Formula & Space group & Theory & Magnetic moment per formula unit [μB] \\
\hline
RbIrGe & P4/nmm & vdW-DF3-opt2 & 0.00 \\